{"formula": "Mg₄SSe₂Te", "sg": "Ama2", "xc": "N12", "effective mass of electrons [m_e]": 0.23}
{"formula": "Tl3AgPu2Se6", "sg": "C2/m", "xc": "r²SCAN+rVV10", "effective mass of electrons [m_e]": 5.90}